* Ba₂Mg₆Si₂Ge in Cm: DFT (PBEsol) cell volume V (44 atoms) 1115 Å³
* CuFeO (copper iron oxide) in P4/nmm: r2SCAN meta-GGA volume of the conventional unit cell 61.74 Å³, number of atoms in the cell 6, volume per atom 10.29 Å³
* V₂WGe₂Si₄ in C222: r2SCAN meta-GGA volume of the unit cell (18 atoms) 241.9 Å³
* antiperovskite Li₃HSe: r2SCAN+rVV10 volume of the conventional unit cell (5 atoms) 60.30 Å³, volume per atom 12.06 Å³
* La₆Ir₃Se (lanthanum iridium selenide) in P2₁/m: r2SCAN meta-GGA conventional cell volume (Z = 2) 599.4 Å³
* nickel thioindate in Fd3̄m: DFT (PBEsol) unit-cell volume 1117 Å³, number of formula units Z 8
* Th₄SiGe₃Se₄ in C2/m: HISS volume of the conventional unit cell 571.0 Å³, number of formula units Z 2, volume per atom 23.79 Å³
* TlGe3AsSe5 in P1: r2SCAN+rVV10 unit cell volume (10 atoms) 266.9 Å³, volume per atom 26.69 Å³
* Au₂Al₃Si (gold aluminum silicide) in Pn3̄m: r2SCAN meta-GGA unit cell volume (12 atoms) 213.1 Å³
* CuAu₂RhO₄ (copper gold rhodium oxide) in C2/m: r2SCAN meta-GGA unit cell volume (Z = 2) 199.0 Å³
* NbFeIrAl in F-43m: DFT (PBEsol) conventional cell volume (Z = 4) 223.1 Å³, volume per atom 13.94 Å³
* SnCuO2 in P4mm: rVV10 cell volume (4 atoms) 63.43 Å³
* CaBaHfZrO₆ in Pm: SevenNet-0+D3(BJ) (machine-learned potential) cell volume (10 atoms) 142.9 Å³, volume per atom 14.29 Å³
* calcium metatantalate in C2/m: r2SCAN meta-GGA volume of the unit cell 247.6 Å³, number of formula units Z 2, volume per atom 13.75 Å³
* Lu3CuO6 in P-1: HSE06 hybrid DFT cell volume V (10 atoms) 122.8 Å³
* HoH₂O₂Cl in P2₁/m: r2SCAN meta-GGA unit cell volume (Z = 2) 141.3 Å³, volume per atom 11.78 Å³
* CsNiO (cesium nickel oxide) in Cmcm: r2SCAN meta-GGA volume of the conventional unit cell 301.4 Å³, number of atoms in the cell 12
* SrCeS₂F in P4/nmm: r2SCAN meta-GGA unit cell volume (10 atoms) 235.7 Å³
* ZnInAsSe in R3m: HSE06 hybrid DFT volume of the unit cell (hexagonal axes, Z = 3) 312.0 Å³
* HgMn₂O₄ (mercury manganese oxide) in C2/c: MACE-MPA-0 (machine-learned potential) (remark: doubtful) cell volume V 363.6 Å³, number of atoms in the cell 28
* rutile germanium(IV) oxide in P4₂/mnm: DFT (PBEsol) volume of the unit cell (6 atoms) 56.55 Å³
* Zr₄ZnC₂Sb in P6̄m2: MACE-MPA-0 (machine-learned potential) unit cell volume (Z = 1) 140.1 Å³
* InBr in Cmcm: MS2 cell volume 251.7 Å³, number of formula units Z 4
* CsSnSbI₆ in P312: r2SCAN+rVV10 cell volume V 444.1 Å³, number of atoms in the cell 9
* HfNbWC3 in P3m1: DFT (PBEsol) conventional cell volume (6 atoms) 66.54 Å³, volume per atom 11.09 Å³
* SiGe in Cm: r2SCAN meta-GGA unit cell volume 256.3 Å³, number of formula units Z 6
* monoclinic ruthenium tetraphosphide: DFT (PBE) unit cell volume 156.5 Å³, number of formula units Z 2
* CsDyVBr₆ (cesium dysprosium vanadium bromide) in P312: r2SCAN+U+rVV10 conventional cell volume (9 atoms) 342.2 Å³, volume per atom 38.02 Å³
* B2 ScRu in Pm-3m: r2SCAN meta-GGA conventional cell volume (Z = 1) 32.77 Å³, volume per atom 16.38 Å³
* Rb₂Hg₃Se₂S₂ in Pbcn: r2SCAN meta-GGA cell volume (Z = 4) 1081 Å³
* BiAsSe₃ in R3m: r2SCAN+D3(BJ) cell volume V (hexagonal axes) 387.5 Å³, number of formula units Z 3
* Mg2CdZnTe4 in Pmm2: vdW-DF3-opt1 unit-cell volume 258.7 Å³, number of formula units Z 1